{"compound": "TaMoS4", "space_group": "Pm, monoclinic", "method": "r2SCAN+rVV10", "cell volume per atom [Å³ per atom]": 18.7}
{"compound": "ZrMnB4", "space_group": "Pbam, orthorhombic", "method": "r2SCAN meta-GGA", "net magnetization [μ_B/atom]": 0.00}
{"compound": "Si: the Si(001) surface with 1 Ga and 3 H added, structure 0bf6cd", "method": "PBEsol", "energy relative to the initial configuration [eV]": -0.60}
{"compound": "SrZnSb2", "space_group": "P4/nmm, tetragonal", "method": "r2SCAN meta-GGA", "flat-surface absorptance averaged over the solar spectrum [%]": 52, "plasmonic quality factor −ε1/ε2 at 555 nm": 0.00, "optical reflectivity at a wavelength of 555 nm [%]": 30, "daylight transmittance at a film thickness of 10 nm [%]": 52, "reflectance contrast between polarisations at 555 nm [points]": 11, "median-to-maximum ratio of the plasma frequencies along the three principal axes": 1}
{"compound": "fluorite CdF2", "experiment": "electron mass = 0.4 m_e", "method": "GLLB-SC", "average electron effective mass [m_0]": 0.47}
{"compound": "La2NBr3", "space_group": "C2/c, monoclinic", "system": "temperature: 300", "method": "Boltzmann equation in PET-MAD, on a structure that the potential relaxed and DFT didn't", "mean lattice thermal conductivity κL at 300 K (BTE, machine learning potential) [W/m·K]": 0.76, "phonon thermal conductivity in the direction of highest conductivity at 300 K from Boltzmann transport calculations with an ML potential [W/m·K]": 1.32, "lattice thermal conductivity along the least conductive direction at 300 K (BTE, machine-learned potential) [W/m·K]": 0.42, "anisotropy factor κ_lat(max)/κ_lat(min) at T = 300 K from the BTE with MLIP force constants": 3.11, "κL,avg (300 K, isotopically pure, BTE, MLIP) [W/m·K]": 0.77, "average phonon linewidth-to-frequency ratio at 300 K from the Boltzmann transport equation with a machine-learned interatomic potential [%]": 6.0}
{"compound": "K4Au3F13", "space_group": "P4/m, tetragonal", "method": "r2SCAN meta-GGA", "cell volume per atom [Å³ per atom]": 16.8}
{"compound": "4H-SiC, doped with 10^20 cm⁻³ Al, grown at 2100 °C with anion share 1", "method": "HSE06 with charged-cell correction", "acceptor level above the valence band maximum [eV]": 0.213}